Crystal & Symmetry & System & Method & Remark & Result \\
\hline
CaMg$_{2}$CrN$_{4}$ & Pmn2$_{1}$, No. 31 & free holes & HSE06 + spin-orbit coupling & - & highest power factor over relaxation time (300 K) 16 ×10¹⁰ W/(m K² s); highest power factor over relaxation time (600 K) 33 ×10¹⁰ W/(m K² s); highest power factor over relaxation time (900 K) 39 ×10¹⁰ W/(m K² s) \\
SrSc$_{2}$O$_{4}$ & Pnma, No. 62 & antisite strontium on the scandium sublattice, crystallographic site 4c, frac. coords. [0.07, 0.25, 0.39] & r²SCAN with HSE06 band edges & further charges may be stable & zero phonon line (electron capture at charge 0) 4.13 eV; relaxation energy (electron capture at charge 0) 0.88 eV; mean phonon energy (electron capture at charge 0) 60 meV; lower bound on the Huang Rhys factor (electron capture at charge 0) 14.8; classical barrier to nonradiative capture (electron capture at charge 0) 2.99 eV; emission peak if radiative (electron capture at charge 0) 3.25 eV \\
YbIn$_{2}$O(BO$_{3}$)$_{2}$ & C2, No. 5 & - & r2SCAN & - & site moments (Yb) 0.42 μB \\
Ta2P3Se8 & Pbam & - & r²SCAN+rVV10 & - & volume 23.2 Å³ per atom \\
C$_{12}$H$_{19}$Ga & P$\bar{1}$, No. 2 & - & HSE06 & - & calculated band gap 4.67 eV \\
GaAl$_{3}$N$_{2}$As$_{2}$ & Cm, No. 8 & - & PBEsol & - & lowest optical phonon at the zone centre (negative if imaginary) 57.44 cm⁻¹ \\
clinopyroxene CaZnGe$_{2}$O$_{6}$ & - & lithium-for-zinc substitution & HSE06 & further charges may be stable & transition level above valence band (0/-1) 0.69 eV; transition level below conduction band (0/-1) 3.82 eV \\
Ba$_{2}$ZnBiAs & Cmc2$_{1}$, No. 36 & - & r²SCAN+rVV10 & - & field gradient Vzz (Zn) -3.46 ×10²¹ V/m²; field gradient's asymmetry (Zn) 0.51; quadrupole coupling size (Zn) 10.2 MHz; highest NQR line (Zn) 2.93 MHz; field gradient Vzz (Bi) -61.0 ×10²¹ V/m²; field gradient's asymmetry (Bi) 0.55 \\